Calculated properties

With DFT (r2SCAN), we obtain for Ba8In2Bi (C2/m) a unit cell volume of 1063 Å³, a number of atoms in the cell of 22 and a volume per atom of 48.32 Å³.

Calculations on IrCu₃Al₂ (Cmmm) with DFT (r2SCAN) yield a unit cell volume of 154.6 Å³ and a number of formula units Z of 2.

With DFT (PBEsol), we obtain for Au₂Sn (I4/mmm) a unit cell volume (Z = 2) of 116.3 Å³.

Calculations on RhCoInAl (F4̄3m) with DFT (r2SCAN) (remark: doubtful: the cells may be in different spin or electronic states, so their differences needn't come from the stated change) yield a unit cell volume of 226.2 Å³, a number of atoms in the cell of 16 and a volume per atom of 14.14 Å³.

Calculations on C₁₈H₄F₄N₄O₄ (P1̄) with r²SCAN+D3(BJ) yield a unit cell volume of 372.7 Å³, a number of atoms in the cell of 34 and a volume per atom of 10.96 Å³.

With DFT (PBEsol), we obtain for GaSc3N4 (P-43m) a unit cell volume (8 atoms) of 108.2 Å³.

With DFT (r2SCAN), we obtain for BaMn₂Pb₂ (Fmmm) a unit cell volume (Z = 4) of 575.7 Å³.

Calculations on Cd₃Mg₃SSe₅ (P3m1) with PET-OMat-S+D3(BJ) (machine-learned potential) yield a unit cell volume of 319.7 Å³, a number of atoms in the cell of 12 and a volume per atom of 26.65 Å³.

Calculations on GeSiN2O (Cm) with MACE-MPA-0+D3(BJ) (machine-learned potential) yield a unit cell volume (20 atoms) of 256.8 Å³.

Calculations on Y₂Pd₂Ge₃ (Cmcm) with DFT (r2SCAN) yield a unit cell volume (Z = 4) of 535.6 Å³.

Calculations on V3Cr2IrSi2 (Pmm2) with DFT (r2SCAN) yield a unit cell volume of 100.6 Å³ and a number of formula units Z of 1.

Calculations on scandium digermanide (Cmcm) with DFT (PBEsol) yield a unit cell volume of 213.4 Å³, a number of atoms in the cell of 12 and a volume per atom of 17.78 Å³.

With DFT (r2SCAN), we obtain for Ni₈B₂As (C2/m) a unit cell volume (22 atoms) of 219.8 Å³ and a volume per atom of 9.990 Å³.

With DFT (r2SCAN), we obtain for Cs₂GeSi (P23) a unit cell volume (64 atoms) of 2564 Å³.

Calculations on KInO₂ (R3̄m) with HSE06+D3 yield a unit cell volume (hexagonal axes) of 167.5 Å³, a number of formula units Z of 3 and a volume per atom of 13.96 Å³.

With HSEsol, we obtain for cadmium germanium nitride (Pmc2₁) a unit cell volume of 101.8 Å³, a number of formula units Z of 2 and a volume per atom of 12.73 Å³.

With PET-MAD-S 1.6 (machine-learned potential), we obtain for Ba₂AgCu (P4/mmm) a unit cell volume (4 atoms) of 126.3 Å³.

With r²SCANh, we obtain for Ba₅Ga₆O₁₄ (Cmc2₁) a unit cell volume (100 atoms) of 1612 Å³.

With DFT-LDA, we obtain for CsGaCdBr₆ (P312) a unit cell volume (9 atoms) of 310.0 Å³.

With hybrid DFT (HSE06), we obtain for Cd₄MnPd₅ (P4/mmm) (remark: not the ground state) a unit cell volume of 168.1 Å³, a number of atoms in the cell of 10 and a volume per atom of 16.81 Å³.

Calculations on In4BAsP2Sb2 (Cm) with DFT (r2SCAN) yield a unit cell volume (20 atoms) of 523.8 Å³.

Calculations on Sr₂ScInTe₄ (P2/m) with DFT (r2SCAN) yield a unit cell volume of 271.0 Å³ and a number of formula units Z of 1.

With r²SCAN+rVV10, we obtain for K₂USnSe₄ (P2/m) a unit cell volume (Z = 1) of 239.1 Å³.

Calculations on CsAuHgTe₂ (Cmme) with DFT (r2SCAN) yield a unit cell volume (20 atoms) of 759.5 Å³.

Calculations on hafnium titanate (I4̄m2) with DFT (r2SCAN) yield a unit cell volume of 151.8 Å³, a number of atoms in the cell of 12 and a volume per atom of 12.65 Å³.

Calculations on K₂BaPbF₆ (P2₁/c) with DFT (r2SCAN) yield a unit cell volume (Z = 2) of 409.4 Å³.

Calculations on FeCoPd₂ (Pmmm) with DFT (PBE) yield a unit cell volume of 54.48 Å³, a number of formula units Z of 1 and a volume per atom of 13.62 Å³.

Calculations on O3-type sodium chromium disulfide (R3̄m) with DFT (PBEsol) yield a unit cell volume (hexagonal axes, Z = 3) of 208.5 Å³.

With DFT (r2SCAN), we obtain for perovskite barium stannate a unit cell volume (5 atoms) of 70.72 Å³ and a volume per atom of 14.14 Å³.

Calculations on IrW2Te4I3 (P312) with r²SCAN+D4 yield a unit cell volume of 600.8 Å³, a number of atoms in the cell of 20 and a volume per atom of 30.04 Å³.

Calculations on Fe₂MnGa (Fm3̄m) with vdW-DF3-opt2 yield a unit cell volume of 179.7 Å³, a number of atoms in the cell of 16 and a volume per atom of 11.23 Å³.

Calculations on AlB4P4Sb (Imm2) with PET-OMAD-S (machine-learned potential) yield a unit cell volume of 285.1 Å³ and a number of atoms in the cell of 20.